With r2SCAN shifted to the HSE06 gap, we obtain for monoclinic RbH2Cl3 (C2/c) a principal index of refraction at λ = 589 nm with vibration direction 34° from c of 1.52, an index of refraction for b-polarized light (589 nm) of 1.64 and a n(589 nm) at 12° from the a axis of 1.67.
With r2SCAN shifted to the HSE06 gap, we obtain for wolframite-type InVO4 (P2/c) an index of refraction for b-polarized light (589 nm) of 2.44, a refractive index at 589 nm normal to the ab plane of 2.57 and an index of refraction for a-polarized light (589 nm) of 2.68.